Simulation summary

According to DFT (r2SCAN), Ti4Ga5Sn in P4/m (remark: metallic, and in good metals electrons carry most of the heat) has a bulk over shear modulus of 1.58, a longitudinal sound speed of 5.60 km/s, a transverse sound speed of 3.28 km/s, a mean sound speed of 3.64 km/s, a Debye temperature of 428 K and a minimum lattice thermal conductivity of 1.1 W/(m K).
According to DFT (r2SCAN), HfTa2Nb3 in P4/mmm has an interband ε2 (3 eV) of 15 and an interband ε2 (5 eV) of 18.
At the DFT (r2SCAN) level, Gd(BF4)3 in P63/m shows an energy above hull of 0.0 meV/atom, a cohesive energy of 5.47 eV/atom and a density of 3.54 g/cm³.
At the r2SCAN+SOC level, holes in KAl2(PO4)2F·4H2O in Pba2 (remark: The holes are so heavy that they may hop rather than move in bands, which the calculation assumes) shows a Seebeck coefficient at 900 K (doping 1e+18 per cm³) of 851 μV/K, a Seebeck coefficient at 900 K (doping 1e+19 per cm³) of 652 μV/K, a Seebeck coefficient at 900 K (doping 1e+20 per cm³) of 454 μV/K and a Seebeck coefficient at 900 K (doping 1e+21 per cm³) of 253 μV/K.
According to DFT (r2SCAN), Co4Ni6CuAg in I4/mmm has a volume of 11.2 Å³/atom.
At the r2SCAN+U level, CrMoO4 in Cmmm shows a quadrupole coupling size (Mo) of 1.73 MHz and a highest NQR line (Mo) of 0.495 MHz.
According to DFT (r2SCAN), DyFe5P3 in Pnma has a mean Bader charge (Dy) of 1.58 e, a mean Bader charge (Fe) of 0.42 e and a mean Bader charge (P) of -1.22 e.
At the r2SCAN+rVV10 level, C13H11CuNO4 in Cc shows an effective density of valence states at 300 K of 9.1e+20 per cm³, a distance to the next valence band of its spin of 0.00 eV and a distance to the valence top of the other spin of 0.10 eV.